DFT results

- monoclinic SrMgB2O5 in No. 14, La_Sr, optimal growth conditions for forming the defect: r²SCAN with HSE06 band edges formation energy with Fermi level in mid gap -0.43 eV
- orthorhombic SrCuScSe2S in No. 63, Mg_Sc, optimal growth conditions for forming the defect: r²SCAN with HSE06 band edges formation energy with Fermi level in mid gap 0.13 eV
- tetragonal BaGe2As2 in No. 105, C_As, optimal growth conditions for forming the defect: r²SCAN+rVV10 with HSE06 band edges formation energy with Fermi level in mid gap 2.68 eV
- stannite Ag2CdGeSe4, N_Se, optimal growth conditions for forming the defect: r²SCAN+rVV10 with HSE06 band edges formation energy with Fermi level in mid gap 3.01 eV
- α-magnesium bismuthide in No. 164, Li_i, optimal growth conditions for forming the defect: r²SCAN+rVV10 with HSE06 band edges formation energy with Fermi level in mid gap 0.42 eV
- rhombohedral RbSn2(PO4)3 in No. 148, V_Sn, 6c site (0, 0, 0.34), most favorable growth conditions for this defect: r²SCAN with HSE06 band edges formation energy with Fermi level in mid gap 7.73 eV
- trigonal Mg2Al2S5 in No. 164, Sc_Mg, optimal growth conditions for forming the defect: r²SCAN+rVV10 with HSE06 band edges formation energy with Fermi level in mid gap -0.72 eV
- rhombohedral Ti2Ru3As2 in No. 160, V_Ti, lattice site 3a (0 0 0.49), growth environment most favourable for its incorporation: r²SCAN with HSE06 band edges formation energy with Fermi level in mid gap 0.83 eV
- monoclinic BiSbTe3 in No. 10, Te_Bi, optimal growth conditions for forming the defect: r²SCAN+rVV10 with HSE06 band edges (remark: further charges may be stable) formation energy with Fermi level in mid gap 0.64 eV
- C40 tungsten disilicide, B_Si, optimal growth conditions for forming the defect: r²SCAN with HSE06 band edges formation energy with Fermi level in mid gap 1.01 eV
- MgAl2SiN4 in I-42m, Li on Mg's site, in the growth that favours it most: r²SCAN with HSE06 band edges (remark: further charges may be stable) formation energy with Fermi level in mid gap 1.09 eV
- monoclinic Mg2Si2As3P in No. 5, Ni_Mg, optimal growth conditions for forming the defect: r²SCAN with HSE06 band edges formation energy with Fermi level in mid gap 1.24 eV
- rhombohedral HgIn4As4Se in No. 160, Sn_In, lattice site 3a (0 0 0.4), growth environment most favourable for its incorporation: r²SCAN+rVV10 with HSE06 band edges (remark: Its formation energy is below zero at every Fermi level, so either the crystal takes up this defect in bulk, or a competing phase that would limit it isn't listed) formation energy with Fermi level in mid gap -0.34 eV
- InAlO3 in P63/mmc, In on Al's site, in the growth that favours it most: r²SCAN with HSE06 band edges formation energy with Fermi level in mid gap 0.48 eV
- monoclinic Sr2CaWO6 in No. 14, La_Sr, optimal growth conditions for forming the defect: r²SCAN with HSE06 band edges (remark: further charges may be stable) formation energy with Fermi level in mid gap -1.42 eV
- InAlP2 in P-4m2, Cr on In's site, in the growth that favours it most: r²SCAN with HSE06 band edges formation energy with Fermi level in mid gap 1.49 eV